DFT results

| Crystal | Method | Remark | Result |
|---|---|---|---|
| β-AlInxGa1−xO3 (x = 0.25)/β-(AlxGa1−x)2O3 (x = 0.625) heterostructure on a (001) β-Al1.25Ga0.75O3 substrate | a dielectric-dependent hybrid with spin–orbit coupling | - | conduction band lineup (β-Al1.25Ga0.75O3 measured from β-AlIn0.25Ga0.75O3) 0.730 eV; theoretical bandgap of β-AlIn0.25Ga0.75O3 5.860 eV; theoretical bandgap of β-Al1.25Ga0.75O3 6.701 eV |
| Si1−xGex (x = 0.125)/Si1−xSnx (x = 0.03125) heterostructure on a (001) Si substrate | HSE06 with spin–orbit coupling | - | conduction band lineup (Si0.96875Sn0.03125 measured from Si0.875Ge0.125) -0.044 eV; valence band lineup (Si0.875Ge0.125 measured from Si0.96875Sn0.03125) -0.007 eV; theoretical bandgap of Si0.875Ge0.125 1.022 eV; theoretical bandgap of Si0.96875Sn0.03125 0.971 eV |
| In0.6875Al0.3125As0.1875P0.8125/InAs1−xPx (x = 0.5) heterostructure on a (110) InP substrate | HSE06 with spin–orbit coupling | - | conduction band lineup (InAs0.5P0.5 measured from In0.6875Al0.3125As0.1875P0.8125) -0.408 eV; valence band lineup (In0.6875Al0.3125As0.1875P0.8125 measured from InAs0.5P0.5) -0.343 eV; theoretical bandgap of In0.6875Al0.3125As0.1875P0.8125 1.611 eV; theoretical bandgap of InAs0.5P0.5 0.860 eV |
| GaAs/AlAs1−xPx (x = 0.875) heterostructure on a (001) GaAs substrate | HSE06 with spin–orbit coupling | - | conduction band lineup (AlAs0.125P0.875 measured from GaAs) -0.293 eV; valence band lineup (GaAs measured from AlAs0.125P0.875) 0.853 eV; theoretical bandgap of GaAs 1.304 eV; theoretical bandgap of AlAs0.125P0.875 1.864 eV |
| InxAl1−xAs (x = 0.0625)/AlxGa1−xAs (x = 0.875) heterostructure on a (001) GaAs substrate | HSE06 with spin–orbit coupling | - | conduction band lineup (Al0.875Ga0.125As measured from In0.0625Al0.9375As) 0.048 eV; valence band lineup (In0.0625Al0.9375As measured from Al0.875Ga0.125As) -0.007 eV; theoretical bandgap of In0.0625Al0.9375As 1.923 eV; theoretical bandgap of Al0.875Ga0.125As 1.965 eV |
| β-(AlxGa1−x)2O3 (x = 0.125)/β-Al0.25In0.25Ga1.5O3 heterostructure on a (010) β-Al0.25In0.25Ga1.5O3 substrate | a dielectric-dependent hybrid with spin–orbit coupling | - | conduction band lineup (β-Al0.25In0.25Ga1.5O3 measured from β-Al0.25Ga1.75O3) -0.208 eV; theoretical bandgap of β-Al0.25Ga1.75O3 5.118 eV; theoretical bandgap of β-Al0.25In0.25Ga1.5O3 4.944 eV |
| Al0.125Ga0.875As/AlAs on AlP(001) | HSE06 with spin–orbit coupling | - | conduction band lineup (AlAs measured from Al0.125Ga0.875As) -0.457 eV; valence band lineup (Al0.125Ga0.875As measured from AlAs) 0.541 eV; theoretical bandgap of Al0.125Ga0.875As 1.58 eV; theoretical bandgap of AlAs 1.67 eV |
| Hg0.625Mg0.375S0.5Te0.5/MgS0.5625Te0.4375 on GaSb(001) | HSE06 with spin–orbit coupling | - | conduction band lineup (MgS0.5625Te0.4375 measured from Hg0.625Mg0.375S0.5Te0.5) 1.549 eV; valence band lineup (Hg0.625Mg0.375S0.5Te0.5 measured from MgS0.5625Te0.4375) 0.519 eV; theoretical bandgap of Hg0.625Mg0.375S0.5Te0.5 0.871 eV; theoretical bandgap of MgS0.5625Te0.4375 2.939 eV |
| GaAs1−xPx (x = 0.5625)/In0.125Al0.875As0.125P0.875 heterostructure on a (001) GaAs0.4375P0.5625 substrate | HSE06 with spin–orbit coupling | - | conduction band lineup (In0.125Al0.875As0.125P0.875 measured from GaAs0.4375P0.5625) -0.524 eV; valence band lineup (GaAs0.4375P0.5625 measured from In0.125Al0.875As0.125P0.875) 0.645 eV; theoretical bandgap of GaAs0.4375P0.5625 2.023 eV; theoretical bandgap of In0.125Al0.875As0.125P0.875 2.143 eV |
| BaZrO3/SrxPb1−xZrO3 (x = 0.5) heterostructure on a (001) BaZr0.25Hf0.75O3 substrate | a dielectric-dependent hybrid with spin–orbit coupling | this method failed a lab check: barrier for electrons | conduction band lineup (Sr0.5Pb0.5ZrO3 measured from BaZrO3) 0.241 eV |
| MgSe1−xTex (x = 0.8125)/MgTe heterostructure on a (110) Hg0.625Zn0.375Te substrate | HSE06 with spin–orbit coupling | - | conduction band lineup (MgTe measured from MgSe0.1875Te0.8125) 0.283 eV; valence band lineup (MgSe0.1875Te0.8125 measured from MgTe) -0.121 eV; theoretical bandgap of MgSe0.1875Te0.8125 2.85 eV; theoretical bandgap of MgTe 3.02 eV |
| β-Al0.5In0.25Ga1.25O3/β-AlInxGa1−xO3 (x = 0.5) heterostructure on a (−201) β-AlIn0.5Ga0.5O3 substrate | a dielectric-dependent hybrid with spin–orbit coupling | - | conduction band lineup (β-AlIn0.5Ga0.5O3 measured from β-Al0.5In0.25Ga1.25O3) 0.0956 eV; theoretical bandgap of β-Al0.5In0.25Ga1.25O3 5.06 eV; theoretical bandgap of β-AlIn0.5Ga0.5O3 5.14 eV |